compound  symmetry  case  functional  remark  result
MgNiO<sub>3</sub> (magnesium nickel oxide)  #148  absolute temperature 300 K  r2SCAN+U  -  cubic anharmonic force as a percentage of the harmonic force at classical thermal displacements 12; 100 × τ<sub>4ph</sub>⁻¹/τ<sub>total</sub>⁻¹ for heat-carrying modes 3; tunnelling contribution as a percentage of thermal conductivity 1
Cs<sub>2</sub>InVI<sub>6</sub> (cesium indium vanadium iodide)  #12  -  r2SCAN+U+rVV10  -  electron density-of-states effective mass 2.9 m0; conduction-band effective DOS at 300 K 1.3e+20 per cm³; splitting between the lowest CB and the next like-spin CB 0.77 eV; hole effective mass m<sub>p</sub>* 0.49 m0; m*<sub>DOS</sub>,h 0.92 m0; valence band effective density of states N<sub>v</sub> at 300 K 2.2e+19 per cm³
Eu<sub>2</sub>ZnO<sub>2</sub>BrCl  #107  -  r²SCAN  -  Zn–O nearest-neighbor distance 2.03 angstrom; Eu–O nearest-neighbor distance 2.58 angstrom; Zn–Cl nearest-neighbor distance 2.69 angstrom; Zn–Br nearest-neighbor distance 3.00 angstrom
La2Rh2Au  P4/mbm  -  r²SCAN  -  plasma frequency 3.36 eV; root mean square (RMS) electron velocity on the Fermi surface 3.77 ×10⁵ m/s; figure of merit ρ<sub>0λ</sub> 18.1 ×10⁻¹⁶ Ω m²; minimum plasma frequency 3.26 eV; largest intraband plasma frequency 3.54 eV; resistivity–mean free path product along the best axis 17.0 ×10⁻¹⁶ Ω m²
Ag-Cu compound Ag<sub>7</sub>Cu<sub>3</sub>  #38  (010)-oriented surface, 7.9 Å thin film  HSE  doubtful: it includes the strain energy of another functional's geometry  E<sub>surf</sub> 0.91 J m-2
Bi<sub>2</sub>Ge<sub>2</sub>Te<sub>5</sub>  #164  -  r²SCAN  -  total magnetic moment per atom 0.00 μ_B/atom
Ti<sub>2</sub>InC (titanium indium carbide)  #194  uniaxially strained by -2.25% along [0001]  GGA-PBEsol  without LO-TO splitting  ω<sub>max</sub>(Γ) 652 cm⁻¹
TaN(100) (Fm-3m)/HfO<sub>2</sub>(101) (P4<sub>2</sub>/nmc) junction, fit 2  -  -  r2SCAN+rVV10  this method failed a lab check: work of separation  work of separation per unit area 2.23 J m-2